DFT results

1. Zn3Ru2 (P4132): SevenNet-l3i5 (machine-learned potential) cell volume (Z = 4) 285.8 Å³
2. BaPbZr2O6 (P4/mmm, no. 123): MACE-MPA-0 (machine-learned potential) unit-cell volume 151.7 Å³, number of atoms in the cell 10
3. ZrAsP (Pnma, no. 62): DFT-r2SCAN cell volume V (Z = 4) 215.0 Å³
4. NaNbN2 (R-3m, no. 166): DFT-PBEsol cell volume V (hexagonal axes, Z = 3) 141.2 Å³
5. L12 ScAl3: DFT-r2SCAN unit cell volume (Z = 1) 68.23 Å³
6. LuInGaAlO6 (Cm, no. 8): DFT-PBE volume of the unit cell (Z = 2) 237.3 Å³, volume per atom 11.87 Å³
7. Al5Ge (Cmmm, no. 65): PET-MAD-S 1.6 (machine-learned potential) unit cell volume (Z = 2) 195.5 Å³, volume per atom 16.29 Å³
8. Ca2CuSe3 (P-3m1): DFT-r2SCAN volume of the unit cell 289.4 Å³, number of formula units Z 2